Computed values

When C₁₆H₂₄MgN₂O₈ (P-1, No. 2) is calculated with r2SCAN+rVV10 shifted to the HSE06 gap, the n (λ = 589 nm, E at 49° to c) is 1.49, the real part of the refractive index at 589 nm with the electric field 29° off the b axis is 1.77 and the refractive index for 589 nm light polarised at an angle of 44° to the a-axis is 1.77.
We ran r2SCAN+rVV10 shifted to the HSE06 gap on C₁₄H₁₀Br₂Cu₂N₄ (P2₁/c, No. 14) and found that its refractive index for 589 nm light polarised at an angle of 12° to the a-axis is 2.06, its refractive index at 589 nm for light polarized along b is 3.04 and its n (λ = 589 nm, E at 39° to c) is 3.49.
When Pb₄SBr₆ (Cm, No. 8) is calculated with r2SCAN+rVV10 shifted to the HSE06 gap, the refractive index at 589 nm nearly normal to the ab plane is 2.55, the refractive index for 589 nm light polarised at an angle of 4° to the a-axis is 2.59 and the refractive index at 589 nm for light polarized along b is 2.62.
We ran r2SCAN+rVV10 shifted to the HSE06 gap on Hg(SeH)Br (Cm, No. 8) and found that its n (λ = 589 nm, E at 23° to c) is 2.17, its refractive index for 589 nm light polarised at an angle of 57° to the a-axis is 2.66 and its refractive index at 589 nm for light polarized along b is 3.03.
When CsBiSe₂ (R3m, No. 160) is calculated with r2SCAN+rVV10 shifted to the HSE06 gap, the RI at 589 nm (polarization ⊥ c) is 3.63 and the refractive index for 589 nm light polarised parallel to the c-axis is 3.16.
We ran r2SCAN shifted to the HSE06 gap on LaAgSbF (P4/nmm) and found that its RI at 589 nm (polarization ⊥ c) is 4.18 and its refractive index for 589 nm light polarised parallel to the c-axis is 4.88.
We ran r2SCAN+rVV10 shifted to the HSE06 gap on CsTlPbBr₆ (P312, No. 149) and found that its RI at 589 nm (polarization ⊥ c) is 2.05 and its refractive index for 589 nm light polarised parallel to the c-axis is 2.00.
We ran r2SCAN+rVV10 shifted to the HSE06 gap on C₁₈H₆Mg₃O₁₂ (R-3, No. 148) and found that its RI at 589 nm (polarization ⊥ c) is 2.04 and its refractive index for 589 nm light polarised parallel to the c-axis is 1.56.
When K2C6O4Br2·2H2O (P21/c) is calculated with r2SCAN+rVV10 shifted to the HSE06 gap, the refractive index for 589 nm light polarised at an angle of 26° to the a-axis is 1.78, the refractive index at 589 nm for light polarized along b is 1.92 and the n (λ = 589 nm, E at 16° to c) is 2.38.
When Zr₂ON₂ (I4/mmm, No. 139) is calculated with r2SCAN shifted to the HSE06 gap, the RI at 589 nm (polarization ⊥ c) is 2.47 and the refractive index for 589 nm light polarised parallel to the c-axis is 2.12.
When Ce(CN₂)Cl (P2₁/m, No. 11) is calculated with r2SCAN shifted to the HSE06 gap, the n (λ = 589 nm, E at 20° to c) is 1.83, the index of refraction at 589 nm for light polarized almost perpendicular to the ac-plane is 1.85 and the refractive index for 589 nm light polarised at an angle of 9° to the a-axis is 2.21.
We ran r2SCAN shifted to the HSE06 gap on KAgSO₄ (P6₃, No. 173) and found that its RI at 589 nm (polarization ⊥ c) is 1.62 and its refractive index for 589 nm light polarised parallel to the c-axis is 1.61.
We ran r2SCAN+rVV10 shifted to the HSE06 gap on SrGa₂Br₈ (C2/m, No. 12) and found that its refractive index at 589 nm for light polarized along b is 1.83, its n (λ = 589 nm, E at 33° to c) is 1.85 and its refractive index for 589 nm light polarised at an angle of 19° to the a-axis is 1.89.
When Pb₂(BO₃)Br (P321, No. 150) is calculated with r2SCAN shifted to the HSE06 gap, the RI at 589 nm (polarization ⊥ c) is 2.08 and the refractive index for 589 nm light polarised parallel to the c-axis is 2.05.
We ran r2SCAN shifted to the HSE06 gap on ordered Cs₀.₅K₀.₅TlF₂ (P2/m, No. 10) and found that its n(589 nm, E ⊥ ab) is 1.77, its refractive index at 589 nm for light polarized along b is 1.80 and its RI at 589 nm (along a) is 1.80.
We ran r2SCAN shifted to the HSE06 gap on Na₂MnUSe₄ (P2/m, No. 10) and found that its n (λ = 589 nm, E at 29° to c) is 2.35, its refractive index for 589 nm light polarised at an angle of 10° to the a-axis is 2.69 and its refractive index at 589 nm for light polarized along b is 2.74.